Calculated properties

SCAN+rVV10 run on InGaPSb [P3m1] finished: volume of the unit cell = 107.8 Å³, number of formula units Z = 1, volume per atom = 26.96 Å³
r2SCAN run on Ni2Co3RuSi4 [C2/m] finished: volume of the unit cell (40 atoms) = 474.7 Å³, volume per atom = 11.87 Å³
MACE-MPA-0+D3(BJ) (machine-learned potential) run on B1 SrO finished: volume of the unit cell = 136.8 Å³, number of formula units Z = 4
r2SCAN run on Ca2Pt4Ge3 [Cmce] finished: volume of the unit cell = 644.8 Å³, number of formula units Z = 4, volume per atom = 17.91 Å³
r2SCAN run on Y2S3 [Fddd] finished: volume of the unit cell = 2086 Å³, number of formula units Z = 16, volume per atom = 26.07 Å³
PBEsol run on TiRhPtIn [I-4m2] finished: volume of the unit cell = 124.6 Å³, number of atoms in the cell = 8, volume per atom = 15.57 Å³
HSE06 run on AgHfVO5 [C2/c] finished: volume of the unit cell (Z = 4) = 463.8 Å³
GFN1-xTB (tight binding) run on β-Si3N4 finished: volume of the unit cell = 158.6 Å³, number of atoms in the cell = 14
PET-OMat-S (machine-learned potential) run on Ru3Pt2Ni3 [P4mm] finished: volume of the unit cell = 105.5 Å³, number of formula units Z = 1, volume per atom = 13.19 Å³
r2SCAN+rVV10 run on La8P4S3 [R-3m] finished: volume of the unit cell (hexagonal axes, Z = 3) = 1265 Å³
MACE-MPA-0 (machine-learned potential) run on hcp Ir finished: volume of the unit cell (2 atoms) = 28.89 Å³
PET-OMat-S+D3(BJ) (machine-learned potential) run on MgCd3Pb2O8 [R-3m] finished: volume of the unit cell (hexagonal axes) = 599.6 Å³, number of formula units Z = 3
r2SCAN+rVV10 run on CoHfS3 [P4/mmm] finished: volume of the unit cell = 77.85 Å³, number of atoms in the cell = 5
LDA run on MoTe4Br [P-1] finished: volume of the unit cell = 345.9 Å³, number of atoms in the cell = 12, volume per atom = 28.83 Å³
rVV10 run on C14 YOs2 finished: volume of the unit cell (Z = 4) = 223.1 Å³
r2SCAN run on Nb5Se2S2 [C2/m] finished: volume of the unit cell (18 atoms) = 324.5 Å³, volume per atom = 18.03 Å³
SevenNet-l3i5 (machine-learned potential) run on MgIr2Sn2 [Pmmn] finished: volume of the unit cell = 193.4 Å³, number of formula units Z = 2
HSE12s run on NiRu3 [C2/m] finished: volume of the unit cell = 100.2 Å³, number of atoms in the cell = 8
optB88-vdW run on NbIr [P4/mmm] finished: volume of the unit cell = 32.17 Å³, number of formula units Z = 1, volume per atom = 16.09 Å³
PBE run on HoPt2Ge2 [P21/c] finished: volume of the unit cell (Z = 4) = 376.4 Å³
LDA run on SrPdMnGe2 [I-4m2] finished: volume of the unit cell = 181.9 Å³, number of atoms in the cell = 10
r2SCAN+rVV10 run on ScSn3Bi5 [P3m1] finished: volume of the unit cell = 2398 Å³, number of formula units Z = 8
BEEF-vdW run on YMn2O6 [P-31m] finished: volume of the unit cell (9 atoms) = 104.1 Å³
PET-OMAD-S (machine-learned potential) run on Al4BP5 [R3m] finished: volume of the unit cell (hexagonal axes) = 559.8 Å³, number of formula units Z = 3